Calculated properties

Task: estimate the an optimally tuned hybrid (PBE-based) result for tetragonal AsBi<sub>2</sub>NbO<sub>8</sub> [I-4, #82].
Answer: tuned share of exact exchange at short range 20.1 % and spread of the Wannier function that it's tuned on 1.11 Å²

Task: estimate the an optimally tuned hybrid (PBE-based) result for cubic GaN.
Answer: tuned share of exact exchange at short range 21.3 % and spread of the Wannier function that it's tuned on 1.75 Å²

Task: estimate the an optimally tuned hybrid (PBE-based) result for SrPa2O6 [Immm].
Answer: tuned share of exact exchange at short range 22.6 % and spread of the Wannier function that it's tuned on 1.27 Å²

Task: estimate the an optimally tuned hybrid (PBE-based) result for rhombohedral O<sub>9</sub>Po<sub>3</sub>W [R-3, #148].
Answer: tuned share of exact exchange at short range 19.6 % and spread of the Wannier function that it's tuned on 1.17 Å²

Q: What does an optimally tuned hybrid (PBE-based) give for LiNbO3-type ZnSnO3 [R3c]?
A: The tuned share of exact exchange at short range is 24.5 % and the spread of the Wannier function that it's tuned on is 0.95 Å².

Q: What does an optimally tuned hybrid (PBE-based) give for rhombohedral InS<sub>2</sub>Tl [R-3m, #166]?
A: The tuned share of exact exchange at short range is 19.8 % and the spread of the Wannier function that it's tuned on is 2.90 Å².

Q: What does an optimally tuned hybrid (PBE-based) give for Ruddlesden-Popper Ba<sub>2</sub>O<sub>4</sub>Sn [I4/mmm, #139]?
A: The tuned share of exact exchange at short range is 23.3 % and the spread of the Wannier function that it's tuned on is 1.45 Å².